Calculated properties

Within PBEsol, a two-dimensional (2D) nanosheet of bismuth tellurochloride is found to have a mean in-plane Young's modulus of the sheet of 28.95 N/m.